DFT results

Compound; Space group; Method; Result
Ti5BSb3; P63/mcm; r2SCAN; "n(Sb 5p) per atom summed over filled states 3.7; centroid of the occupied Sb 5p PDOS (E_F = 0) -4.20 eV"
RbCuSb2Cl8; P-1; r2SCAN+rVV10; heat of formation -1.20 eV/atom